Se₄Tl₃V (I4̄3m), (110)-oriented surface, outermost layer half a layer of Tl, subsurface Se | r2SCAN+rVV10 | tensile surface stress τ averaged over in-plane directions 0.2 N/m